First-principles data

According to r2SCAN meta-GGA, hexagonal TiO (P-6m2) has a cell volume (2 atoms) of 19.18 Å³.
According to r2SCAN meta-GGA, rhombohedral MnGa (R-3m) has a unit cell volume (hexagonal axes) of 1136 Å³ and a number of formula units Z of 39.
According to DFT (PBEsol), CuInSn2O6 (R3) has a volume of the conventional unit cell (hexagonal axes, Z = 3) of 371.6 Å³.
According to r2SCAN+D3(BJ), triclinic CH3N3O2Se (P-1) has a unit cell volume of 232.6 Å³ and a number of formula units Z of 2.
According to r2SCAN meta-GGA, hexagonal close-packed Zr has a volume of the unit cell of 47.03 Å³, a number of atoms in the cell of 2 and a volume per atom of 23.51 Å³.
According to r2SCAN meta-GGA, CsCr5Se8 (Immm) has a conventional cell volume of 633.1 Å³, a number of formula units Z of 2 and a volume per atom of 22.61 Å³.
At the r2SCAN meta-GGA level, orthorhombic BeZnTe2 (Pmn21) shows a unit cell volume (8 atoms) of 202.8 Å³.
According to r2SCAN meta-GGA, orthorhombic Mg2Ir3Al9 (Cmcm) has a conventional cell volume (56 atoms) of 899.4 Å³ and a volume per atom of 16.06 Å³.
According to HSE06 hybrid DFT, Ga2Sb2Te5Se (P1) has a unit-cell volume of 343.7 Å³ and a number of formula units Z of 1.
According to HISS, rhombohedral RhPd (R-3m) has a unit-cell volume (hexagonal axes) of 84.43 Å³ and a number of formula units Z of 3.
According to PET-OMat-S (machine-learned potential), Cd2STe (R-3m) has a volume of the conventional unit cell (hexagonal axes) of 297.1 Å³, a number of formula units Z of 3 and a volume per atom of 24.76 Å³.
According to DFT (PBE), trigonal MgSnP2 (P3m1) has a volume of the unit cell (Z = 1) of 102.7 Å³ and a volume per atom of 25.67 Å³.